bismuth niobium oxide BiNb2O7 (Cc, monoclinic)
functional: r2SCAN+rVV10
net magnetic moment: 0.00 μB per formula unit

lithium magnesium hafnium boride LiMgHf2B5 (R-3m, rhombohedral)
functional: r2SCAN
net magnetic moment: 0.00 μB per formula unit

Li2Ti2WOF14 (Cc, monoclinic)
functional: r2SCAN+rVV10
net magnetic moment: 0.00 μB per formula unit

Zr2CBi2 (P-3m1)
functional: r2SCAN+rVV10
net magnetic moment: 0.00 μB per formula unit

Sm(OH)2Br (P2_1/m, monoclinic)
functional: vdW-DF-cx
remark: 4f moments left out
net magnetic moment: 0.00 μB per formula unit

rubidium copper uranium selenide Rb2Cu2USe4 (C2/m, monoclinic)
functional: r2SCAN+rVV10
net magnetic moment: 0.00 μB per formula unit

Mo2CoPt8 intermetallic (C2/m, monoclinic)
functional: r2SCAN
net magnetic moment: 2.23 μB per formula unit

elpasolite Na2LiAlH6
functional: r2SCAN
net magnetic moment: 0.00 μB per formula unit

titanium niobium aluminum carbide Ti2Nb4Al4C9 (R-3m, rhombohedral)
functional: r2SCAN
net magnetic moment: 0.00 μB per formula unit

Fe3P (I-4)
functional: r2SCAN+rVV10
net magnetic moment: 6.91 μB per formula unit

rubidium cerium telluride RbCeTe2 (R-3m, rhombohedral)
functional: r2SCAN+rVV10
net magnetic moment: 0.00 μB per formula unit

strontium titanium oxide Sr2Ti2O5 (P4/mmm, tetragonal)
functional: r2SCAN
remark: the magnetic order is undecided
net magnetic moment: 0.38 μB per formula unit

MnNi4Pt intermetallic (Cmmm, orthorhombic)
functional: r2SCAN
net magnetic moment: 7.0 μB per formula unit

Eu3Zn6As4P2 (C2/m, monoclinic)
functional: PBEsol
remark: another spin order may be lower
net magnetic moment: 20.93 μB per formula unit

Co3Pt2Cu3 intermetallic (P4mm, tetragonal)
functional: PBEsol
net magnetic moment: 5.72 μB per formula unit

KSr2Ti2TaN6 (P4/nmm, tetragonal)
functional: r2SCAN
net magnetic moment: 0.00 μB per formula unit

VFeIrNi intermetallic (Pmmm, orthorhombic)
functional: LDA
remark: doubtful
net magnetic moment: 1.52 μB per formula unit

barium strontium manganese oxide BaSr3Mn4O12 (R-3m, rhombohedral)
functional: r2SCAN
net magnetic moment: 0.00 μB per formula unit

MgTiSn4 (I4/mcm)
functional: r2SCAN
net magnetic moment: 0.00 μB per formula unit

IrRh2Co4Ni (I4/mmm)
functional: BEEF-vdW
remark: another spin order may be lower
net magnetic moment: 8.93 μB per formula unit

Fe2Ni3Cu (P4/mmm)
functional: r2SCAN
remark: another spin order may be lower
net magnetic moment: 7.49 μB per formula unit

ZrSc2Ir6Co3 (C2/m)
functional: r2SCAN
remark: another spin order may be lower
net magnetic moment: 7.28 μB per formula unit

strontium copper tungsten oxide Sr2CuWO6 (I4/m, tetragonal)
functional: PBE
remark: other calculations of this phase find no net moment
net magnetic moment: 0.96 μB per formula unit

niobium oxide NbO (Pm-3m, cubic)
functional: r2SCAN
net magnetic moment: 0.00 μB per formula unit